formula & space group & functional & remark & result \\
\hline
BaSrPdO$_4$ & I4mm & r²SCAN & - & average Bader charge of Ba 1.54 e; average Bader charge of Sr 1.61 e; average Bader charge of Pd 1.43 e; average Bader charge of O -1.15 e \\
C$_8$H$_5$N$_4$NaO$_4$ & P$\bar{1}$ & r2SCAN+rVV10 & - & hydrogen 1s occupation number per atom 0.4; hydrogen 1s band centre (filled states only, valence band top at zero) -7.34 eV \\
HfNbS$_2$Te$_2$ & P3m1 & LDA & doubtful: it includes the strain energy of another functional's geometry & E$_{form}$ -1.0 eV atom⁻¹ \\
Tl3Sc2CrSe6 & C2/m & HSE & - & calculated minimum direct band gap 0.79 eV; calculated E$_g$ (with SOC) 0.50 eV \\
TiNiGe & Pnma & HSE06 + SOC & - & undoped conductivity σ along lattice vector c divided by scattering time τ at 300 K 15 ×10¹⁸ per Ω m s; undoped conductivity σ along lattice vector c divided by scattering time τ at 600 K 20 ×10¹⁸ per Ω m s; undoped conductivity σ along lattice vector c divided by scattering time τ at 900 K 26 ×10¹⁸ per Ω m s \\
Ca$_6$AgIn$_5$ & P2/m & r²SCAN & - & silver 4d occupation number per atom 9.9; centroid of the occupied Ag 4d PDOS (E$_F$ = 0) -4.72 eV; indium 5s occupation number per atom 1.6; centroid of the occupied In 5s PDOS (E$_F$ = 0) -5.28 eV; indium 5p occupation number per atom 2.8; centroid of the occupied In 5p PDOS (E$_F$ = 0) -1.54 eV \\
TiSiO4 & I41/amd & ωB97X & - & calculated energy gap 9.6 eV \\
Au$_3$Pd$_2$In & P$\bar{6}$m2 & MS-PBEl & - & volume per atom 17 Å^3/atom \\